r2SCAN+U gives cesium barium molybdenum fluoride (CsBaMoF₆) (space group Imma, No. 74) a saturation magnetic polarisation J_s of 0.19 T.
r2SCAN gives the Zr-Mn-Ga-Sn compound ZrMn₆Ga₂Sn₄ (space group P6/mmm, No. 191) a DOS(E_F) (with SOC) of 0.56 per eV per atom.
r2SCAN+SOC gives Ag incorporated on the Cu sublattice (Ag_{Cu}) in Ir-Cu-Al compound IrCu₂Al₄ (space group Cmmm, No. 65) (12.5% Ag) a density of states within about 0.4 eV of the Fermi energy of 0.207 states/eV per atom.
r2SCAN+U predicts that gadolinium nickel oxide (GdNiO₃) (space group R3̄c, No. 167) has a resistivity–mean free path product along the worst axis of 35.6 ×10⁻¹⁶ Ω m² and a spin polarization P of the electric current of 100 %.
r2SCAN+rVV10 predicts that Tl2Se (space group P-3m1) has a DOS(E_F) (with SOC) of 0.04 per eV per atom.
r2SCAN gives AuF3 (space group R-3c) a calculated volumetric deformation potential of the energy gap of -5.46 eV, a calculated direct-gap volume deformation potential a_V of -2.01 eV and a logarithmic volume derivative of the magnetic moment of -4.02.
r2SCAN+rVV10 shifted to the HSE06 gap gives C7H10FO7PS (space group P-1) a long-wavelength index of refraction of 1.68, an electronic dielectric constant of 2.83, a refractive index at 589 nm of 1.71, a long-wavelength birefringence of 0.206, a birefringence (λ = 589 nm) of 0.233 and a ν_d of 33.
r2SCAN gives copper zinc zirconium sulfide (Cu₂ZnZrS₄) (space group I4̄2m, No. 121) a hydrostatic pressure coefficient of the energy gap of 16.1 meV/GPa, a calculated volumetric deformation potential of the energy gap of -1.28 eV, a calculated direct-gap volume deformation potential a_V of -1.28 eV and a B of 79.4 GPa.